Simulation summary

silver zinc scandium fluoride (AgZnScF6) (space group P-31c) was studied in DFT-r2SCAN, where its F c-axis RMS displacement at 298 K equals 0.162 angstrom and its rms thermal displacement of F atoms normal to the c axis at 298 K equals 0.144 angstrom.
Within r2SCAN+rVV10 with HSE06 band edges, the Cd vacancy in ordered CdTe0.75Se0.25 (space group R3m) (on the 3a site, fractional coordinates 0, 0, 0.49) is found to have an unpaired electron number in the q = 0 state of 0.00, an unpaired electron number in the q = -1 state of 1 and an unpaired electron number in the q = -2 state of 0.00.